With r²SCAN, we obtain for a defect pair of a Sr-on-Hf substitution and a Sr-on-Hf substitution in monoclinic HfO$_2$ (remark: the host may rearrange around Sr_Hf–Sr_Hf(+1); a lower state of Sr_Hf–Sr_Hf(+1) may be missing; the host may rearrange around Sr_Hf(+1); the host may rearrange around Sr_Hf(0)) a pair binding energy (> 0 is attractive) for Sr$_{Hf}^{×}$ + Sr$_{Hf}^{•}$ ⇌ (Sr$_{Hf}$–Sr$_{Hf}$)$^{•}$ of 1.44 eV.

Calculations on a defect pair of a Hf-on-Si substitution and an O interstitial in β-Si$_3$N$_4$ with HSE (remark: the host may rearrange around O_i(-2)) yield a pair binding energy (> 0 is attractive) for Hf$_{Si}^{×}$ + O$_{i}$′′ ⇌ (Hf$_{Si}$–O$_{i}$)′′ of 1.29 eV.

With HSE, we obtain for C on O's site next to Ti on In's site in bixbyite In2O3 [Ia-3] a pair binding energy (> 0 is attractive) for n-type limit, E$_F$ = E$_c$ of 0.62 eV and a pair binding energy (> 0 is attractive) for neutral defects of 0.62 eV.

Calculations on a defect pair of a Sn-on-Si substitution and a F interstitial in alpha-quartz SiO$_2$ [P3$_2$21] with HSE (remark: Sn_Si–F_i can rearrange into a lower defect; F_i can rearrange into a lower defect) yield a pair binding energy (> 0 is attractive) for Sn$_{Si}^{×}$ + F$_{i}^{×}$ ⇌ (Sn$_{Si}$–F$_{i}$)$^{×}$ of 0.50 eV.

Calculations on Zn on Sn's site next to Zn on Sn's site in rutile SnO2 [P42/mnm] with r²SCAN (remark: the host may rearrange around Zn_Sn–Zn_Sn(-1)) yield a pair binding energy (> 0 is attractive) for Zn$_{Sn}$′ + Zn$_{Sn}^{×}$ ⇌ (Zn$_{Sn}$–Zn$_{Sn}$)′ of 0.83 eV.

With r²SCAN, we obtain for a defect pair of a Cl-on-C substitution and a Si vacancy in 4H-SiC (remark: v_Si can rearrange into a lower defect) a pair binding energy (> 0 is attractive) for Cl$_{C}^{•••}$ + V$_{Si}$′ ⇌ (Cl$_{C}$–V$_{Si}$)$^{••}$ of 4.54 eV, a pair binding energy (> 0 is attractive) for Cl$_{C}^{••}$ + V$_{Si}$′ ⇌ (Cl$_{C}$–V$_{Si}$)$^{•}$ of 5.44 eV, a pair binding energy (> 0 is attractive) for Cl$_{C}^{•}$ + V$_{Si}$′ ⇌ (Cl$_{C}$–V$_{Si}$)$^{×}$ of 6.06 eV and a pair binding energy (> 0 is attractive) for Cl$_{C}^{•}$ + V$_{Si}$′′ ⇌ (Cl$_{C}$–V$_{Si}$)′ of 6.52 eV.

Calculations on a defect pair of a S-on-O substitution and an O vacancy in wurtzite ZnO [P6$_3$mc] with r²SCAN yield a pair binding energy (> 0 is attractive) for S$_{O}^{×}$ + V$_{O}^{••}$ ⇌ (S$_{O}$–V$_{O}$)$^{••}$ of 0.13 eV and a pair binding energy (> 0 is attractive) for S$_{O}^{×}$ + V$_{O}^{×}$ ⇌ (S$_{O}$–V$_{O}$)$^{×}$ of 0.10 eV.

With r²SCAN, we obtain for a defect pair of a Be-on-B substitution and a Si-on-B substitution in BN [F$\bar{4}$3m] a pair binding energy (> 0 is attractive) for Be$_{B}$′ + Si$_{B}^{•}$ ⇌ (Be$_{B}$–Si$_{B}$)$^{×}$ of 0.85 eV.

Calculations on a defect pair of a Ge-on-Zr substitution and a Mg-on-Zr substitution in monoclinic ZrO$_2$ with HSE (remark: the host may rearrange around Ge_Zr–Mg_Zr(0)) yield a pair binding energy (> 0 is attractive) for neutral defects of 0.71 eV.

Calculations on a defect pair of a substitutional N atom and a substitutional Si atom in cubic diamond (C) with r²SCAN yield a pair binding energy (> 0 is attractive) for N$_{C}^{•}$ + Si$_{C}^{×}$ ⇌ (N$_{C}$–Si$_{C}$)$^{•}$ of 1.24 eV, a pair binding energy (> 0 is attractive) for N$_{C}^{×}$ + Si$_{C}^{×}$ ⇌ (N$_{C}$–Si$_{C}$)$^{×}$ of 1.29 eV and a pair binding energy (> 0 is attractive) for N$_{C}$′ + Si$_{C}^{×}$ ⇌ (N$_{C}$–Si$_{C}$)′ of 1.63 eV.

With PBE0, we obtain for a defect pair of a La-on-Hf substitution and an Y-on-Zr substitution in ZrHfO$_4$ [Pc] (ordered alloy structure) (remark: the host may rearrange around La_Hf(+1)) a pair binding energy (> 0 is attractive) for La$_{Hf}^{•}$ + Y$_{Zr}$′ ⇌ (La$_{Hf}$–Y$_{Zr}$)$^{×}$ of 0.72 eV.

With PBE0, we obtain for a defect pair of an Al-on-Y substitution and a Si-on-Y substitution in cubic Y$_2$O$_3$ [Ia$\bar{3}$] (remark: some electrons of Al_Y–Si_Y(-2) may be the host's own) a pair binding energy (> 0 is attractive) for Al$_{Y}$′ + Si$_{Y}$′ ⇌ (Al$_{Y}$–Si$_{Y}$)′′ of 0.36 eV.